First-principles data

Within r2SCAN meta-GGA, ZnPt2PdMg2Sc2 in P-4m2 is found to have a bulk modulus K of 115 GPa.

Rb2PbSe2O8 in R-3m was studied in SevenNet-l3i5 (machine-learned potential), where its bulk modulus K equals 33 GPa.

B2 TiNi in Pm-3m (pressurized to 16 GPa) was studied in EAM (force field), where its bulk modulus K equals 186 GPa. In experiments on TiNi (B2, Pm-3m) at ambient pressure, the bulk modulus is 140 GPa.

C6H4N2O4 in P21/c was studied in r2SCAN+rVV10, where its bulk modulus K equals 16 GPa.

Within r2SCAN meta-GGA, K3NpO4(OH)2·2H2O in P21/c is found to have a bulk modulus K of 34 GPa.

Within r2SCAN meta-GGA, AlMn8Ta3 in P3m1 is found to have a bulk modulus K of 126 GPa.

Fe2(SeO3)3 in P63/m was studied in r2SCAN+U, where its bulk modulus K equals 31 GPa.

Within DFT (PBEsol), SnBaS2 in P21/m is found to have a bulk modulus K of 35 GPa.

Within r2SCAN meta-GGA, K4PbPu3O12 in Im-3m is found to have a bulk modulus K of 99 GPa.

La2PdGe2 in C2/m was studied in r2SCAN meta-GGA, where its bulk modulus K equals 76 GPa.

Mn3YBa4O12 in R-3m was studied in r2SCAN+U, where its bulk modulus K equals 118 GPa.

Within r2SCAN meta-GGA, Sc2TiRh3 in Cmmm is found to have a bulk modulus K of 159 GPa.